Within r2SCAN, B2 Fe1 Ti2 (P4/mbm) is found to have an electrons per atom (filled shells, Ti 3d) of 2.8, a band centre from the Fermi level (filled shells, Ti 3d) of -2.39 eV, an electrons per atom (filled shells, Fe 3d) of 6.8, a band centre from the Fermi level (filled shells, Fe 3d) of -1.94 eV, an electrons per atom (filled shells, B 2p) of 2.7 and a band centre from the Fermi level (filled shells, B 2p) of -3.31 eV. Within r2SCAN+U, Ni1 O4 Pt1 (Cmmm) is found to have an electrons per atom (filled shells, Ni 3d) of 8.1, a band centre from the Fermi level (filled shells, Ni 3d) of -3.22 eV, an electrons per atom (filled shells, Pt 5d) of 7.2, a band centre from the Fermi level (filled shells, Pt 5d) of -4.95 eV, an electrons per atom (filled shells, O 2p) of 4.9 and a band centre from the Fermi level (filled shells, O 2p) of -3.63 eV.